Simulation summary

Compound	Symmetry	Case	Theory	Re(ñ) of the film at 365 nm	Film k at 365 nm
zinc-blende GaSb	F-43m	gap: own, wavelength: 365, period: 100, width: 30, height: 150	r²SCAN+rVV10, with independent particles	4.13	2.18